r2SCAN gives C2GeN2Ti5 in R-3m, rhombohedral (face: (1 0 13)) a surface energy weighted by Wulff facet area fractions of 1.52 J/m^2, a flatness of the equilibrium crystal shape of 1, a particle elongation (Gibbs–Wulff construction) of 1.09, a sphericity Ψ of the equilibrium particle shape of 0.82, an E_f of a 5 nm nanoparticle of -1.170 eV/atom and an area fraction of {1 0 13} facets in the Wulff shape of 0.00 %.